RbYbO2 [R-3m]; r2SCAN shifted to the HSE06 gap; direct absorption onset at α = 1 μm⁻¹: 5.05 eV; computed excess of the optical onset over the energy gap: 0.46 eV; direct absorption onset at α = 10 μm⁻¹: 5.12 eV; direct-transition absorption coefficient α(589 nm): 0.00 per μm; limiting efficiency of a 0.5-micrometre-thick solar cell based on the direct absorption spectrum: 0.0 %
K5VO4F2 [Amm2]; r2SCAN shifted to the HSE06 gap; direct absorption onset at α = 1 μm⁻¹: 5.59 eV; computed excess of the optical onset over the energy gap: 0.01 eV; direct absorption onset at α = 10 μm⁻¹: 5.63 eV; direct-transition absorption coefficient α(589 nm): 0.00 per μm; limiting efficiency of a 0.5-micrometre-thick solar cell based on the direct absorption spectrum: 0.0 %
LaGd(PO4)2 [I-4m2]; r2SCAN shifted to the HSE06 gap; direct absorption onset at α = 1 μm⁻¹: 7.43 eV; computed excess of the optical onset over the energy gap: 0.14 eV; direct absorption onset at α = 10 μm⁻¹: 8.96 eV; direct-transition absorption coefficient α(589 nm): 0.00 per μm; limiting efficiency of a 0.5-micrometre-thick solar cell based on the direct absorption spectrum: 0.0 %
RbNaPuCl6 [P-31c]; r2SCAN+rVV10 shifted to the HSE06 gap; direct absorption onset at α = 1 μm⁻¹: 3.04 eV; computed excess of the optical onset over the energy gap: 0.09 eV; direct absorption onset at α = 10 μm⁻¹: 4.15 eV; direct-transition absorption coefficient α(589 nm): 0.00 per μm; limiting efficiency of a 0.5-micrometre-thick solar cell based on the direct absorption spectrum: 1.8 %
SbN2F5 [Immm]; r2SCAN+rVV10 shifted to the HSE06 gap; direct absorption onset at α = 1 μm⁻¹: 6.89 eV; computed excess of the optical onset over the energy gap: 0.38 eV; direct absorption onset at α = 10 μm⁻¹: 7.56 eV; direct-transition absorption coefficient α(589 nm): 0.00 per μm; limiting efficiency of a 0.5-micrometre-thick solar cell based on the direct absorption spectrum: 0.0 %
CaCO3 [P21]; r2SCAN shifted to the HSE06 gap; direct absorption onset at α = 1 μm⁻¹: 7.34 eV; computed excess of the optical onset over the energy gap: 0.39 eV; direct absorption onset at α = 10 μm⁻¹: 8.11 eV; direct-transition absorption coefficient α(589 nm): 0.00 per μm; limiting efficiency of a 0.5-micrometre-thick solar cell based on the direct absorption spectrum: 0.0 %
CsBrF4 [C2/c]; r2SCAN shifted to the HSE06 gap; direct absorption onset at α = 1 μm⁻¹: 5.59 eV; computed excess of the optical onset over the energy gap: 0.20 eV; direct absorption onset at α = 10 μm⁻¹: 6.73 eV; direct-transition absorption coefficient α(589 nm): 0.00 per μm; limiting efficiency of a 0.5-micrometre-thick solar cell based on the direct absorption spectrum: 0.0 %
Li5PS4F2 [Amm2]; r2SCAN shifted to the HSE06 gap; direct absorption onset at α = 1 μm⁻¹: 3.73 eV; computed excess of the optical onset over the energy gap: 0.41 eV; direct absorption onset at α = 10 μm⁻¹: 4.66 eV; direct-transition absorption coefficient α(589 nm): 0.00 per μm; limiting efficiency of a 0.5-micrometre-thick solar cell based on the direct absorption spectrum: 0.6 %
K2Th(BO3)2 [R-3m]; r2SCAN shifted to the HSE06 gap; direct absorption onset at α = 1 μm⁻¹: 6.99 eV; computed excess of the optical onset over the energy gap: 1.44 eV; direct absorption onset at α = 10 μm⁻¹: 7.19 eV; direct-transition absorption coefficient α(589 nm): 0.00 per μm; limiting efficiency of a 0.5-micrometre-thick solar cell based on the direct absorption spectrum: 0.0 %
MgFe2SnO6 [R3]; r2SCAN+U shifted to the HSE06 gap; direct absorption onset at α = 1 μm⁻¹: 3.92 eV; computed excess of the optical onset over the energy gap: 0.16 eV; direct absorption onset at α = 10 μm⁻¹: 4.03 eV; direct-transition absorption coefficient α(589 nm): 0.00 per μm; limiting efficiency of a 0.5-micrometre-thick solar cell based on the direct absorption spectrum: 0.1 %
RaSi6N8 [Imm2]; r2SCAN shifted to the HSE06 gap; direct absorption onset at α = 1 μm⁻¹: 4.95 eV; computed excess of the optical onset over the energy gap: 0.38 eV; direct absorption onset at α = 10 μm⁻¹: 5.64 eV; direct-transition absorption coefficient α(589 nm): 0.00 per μm; limiting efficiency of a 0.5-micrometre-thick solar cell based on the direct absorption spectrum: 0.0 %
Yb(OH)2Cl [P21/m]; r2SCAN+rVV10 shifted to the HSE06 gap; direct absorption onset at α = 1 μm⁻¹: 4.04 eV; computed excess of the optical onset over the energy gap: 0.02 eV; direct absorption onset at α = 10 μm⁻¹: 4.21 eV; direct-transition absorption coefficient α(589 nm): 0.00 per μm; limiting efficiency of a 0.5-micrometre-thick solar cell based on the direct absorption spectrum: 0.0 %
SnClF [Pnma]; r2SCAN+rVV10 shifted to the HSE06 gap; direct absorption onset at α = 1 μm⁻¹: 4.57 eV; computed excess of the optical onset over the energy gap: 0.33 eV; direct absorption onset at α = 10 μm⁻¹: 4.73 eV; direct-transition absorption coefficient α(589 nm): 0.00 per μm; limiting efficiency of a 0.5-micrometre-thick solar cell based on the direct absorption spectrum: 0.0 %
ordered Na0.5Li0.5F [R-3m]; r2SCAN shifted to the HSE06 gap; direct absorption onset at α = 1 μm⁻¹: 9.60 eV; computed excess of the optical onset over the energy gap: 0.00 eV; direct absorption onset at α = 10 μm⁻¹: 9.86 eV; direct-transition absorption coefficient α(589 nm): 0.00 per μm; limiting efficiency of a 0.5-micrometre-thick solar cell based on the direct absorption spectrum: 0.0 %
Cs4HTeCl [I4mm]; r2SCAN+rVV10 shifted to the HSE06 gap; direct absorption onset at α = 1 μm⁻¹: 2.80 eV; computed excess of the optical onset over the energy gap: 0.04 eV; direct absorption onset at α = 10 μm⁻¹: 3.72 eV; direct-transition absorption coefficient α(589 nm): 0.00 per μm; limiting efficiency of a 0.5-micrometre-thick solar cell based on the direct absorption spectrum: 6.7 %
C6H12CaCoO12 [C2/c]; r2SCAN+U+rVV10 shifted to the HSE06 gap; direct absorption onset at α = 1 μm⁻¹: 5.41 eV; computed excess of the optical onset over the energy gap: 0.49 eV; direct absorption onset at α = 10 μm⁻¹: 6.73 eV; direct-transition absorption coefficient α(589 nm): 0.00 per μm; limiting efficiency of a 0.5-micrometre-thick solar cell based on the direct absorption spectrum: 0.0 %
C6H4N4O3Zn [P21/c]; r2SCAN+rVV10 shifted to the HSE06 gap; direct absorption onset at α = 1 μm⁻¹: 4.30 eV; computed excess of the optical onset over the energy gap: 0.08 eV; direct absorption onset at α = 10 μm⁻¹: 4.31 eV; direct-transition absorption coefficient α(589 nm): 0.00 per μm; limiting efficiency of a 0.5-micrometre-thick solar cell based on the direct absorption spectrum: 0.0 %
Ag3Hf2F14 [P-1]; r2SCAN shifted to the HSE06 gap; direct absorption onset at α = 1 μm⁻¹: 2.95 eV; computed excess of the optical onset over the energy gap: 0.06 eV; direct absorption onset at α = 10 μm⁻¹: 3.05 eV; direct-transition absorption coefficient α(589 nm): 0.00 per μm; limiting efficiency of a 0.5-micrometre-thick solar cell based on the direct absorption spectrum: 5.1 %
C26H36N2O6P2 [P-1]; r2SCAN+rVV10 shifted to the HSE06 gap; direct absorption onset at α = 1 μm⁻¹: 5.61 eV; computed excess of the optical onset over the energy gap: 0.05 eV; direct absorption onset at α = 10 μm⁻¹: 5.92 eV; direct-transition absorption coefficient α(589 nm): 0.00 per μm; limiting efficiency of a 0.5-micrometre-thick solar cell based on the direct absorption spectrum: 0.0 %
BeVSi2O6 [C2/c]; r2SCAN+U shifted to the HSE06 gap; direct absorption onset at α = 1 μm⁻¹: 5.46 eV; computed excess of the optical onset over the energy gap: 1.48 eV; direct absorption onset at α = 10 μm⁻¹: 5.89 eV; direct-transition absorption coefficient α(589 nm): 0.00 per μm; limiting efficiency of a 0.5-micrometre-thick solar cell based on the direct absorption spectrum: 0.0 %
CsRb2NpO5 [Immm]; r2SCAN shifted to the HSE06 gap + SOC; direct absorption onset at α = 1 μm⁻¹: 2.87 eV; computed excess of the optical onset over the energy gap: 0.19 eV; direct absorption onset at α = 10 μm⁻¹: 4.07 eV; direct-transition absorption coefficient α(589 nm): 0.00 per μm; limiting efficiency of a 0.5-micrometre-thick solar cell based on the direct absorption spectrum: 5.5 %
RbTeF5 [Pnma]; r2SCAN shifted to the HSE06 gap; direct absorption onset at α = 1 μm⁻¹: 6.72 eV; computed excess of the optical onset over the energy gap: 0.08 eV; direct absorption onset at α = 10 μm⁻¹: 7.03 eV; direct-transition absorption coefficient α(589 nm): 0.00 per μm; limiting efficiency of a 0.5-micrometre-thick solar cell based on the direct absorption spectrum: 0.0 %
CuC2S2O6F6 [P-1]; r2SCAN+rVV10 shifted to the HSE06 gap; direct absorption onset at α = 1 μm⁻¹: 4.11 eV; computed excess of the optical onset over the energy gap: 0.03 eV; direct absorption onset at α = 10 μm⁻¹: 5.10 eV; direct-transition absorption coefficient α(589 nm): 0.00 per μm; limiting efficiency of a 0.5-micrometre-thick solar cell based on the direct absorption spectrum: 0.0 %
Bi2TeO6 [P21/c]; r2SCAN shifted to the HSE06 gap; direct absorption onset at α = 1 μm⁻¹: 5.03 eV; computed excess of the optical onset over the energy gap: 0.12 eV; direct absorption onset at α = 10 μm⁻¹: 5.18 eV; direct-transition absorption coefficient α(589 nm): 0.00 per μm; limiting efficiency of a 0.5-micrometre-thick solar cell based on the direct absorption spectrum: 0.0 %